r²SCAN gives orthorhombic ordered Bi₂Se₁.₅S₁.₅ (Pmc2₁, no. 26) an ε_elec from r2SCAN of 13.60. As measured, Al2O3 (phase not stated) has an electronic permittivity of 3.1 (square of refractive index). r²SCAN gives Al2O3 (Pbcn) an ε_elec from r2SCAN of 3.18. r²SCAN gives OsSiTe (P21/c) an ε_elec from r2SCAN of 17.31. r²SCAN gives rhombohedral GaSiTe (R3̄m, no. 166) an ε_elec from r2SCAN of 9.25.